{"compound": "hexagonal niobium nickel indium carbide Nb4NiInC2", "space_group": "P-6m2", "method": "r²SCAN", "g(E_F) [per eV per atom]": 0.49}
{"compound": "rhombohedral ordered Sr0.5Ca0.5O", "space_group": "R-3m", "method": "r²SCAN", "ΔE_hull [meV/atom]": 28, "E_coh [eV/atom]": 5.46, "theoretical density [g/cm³]": 4.30}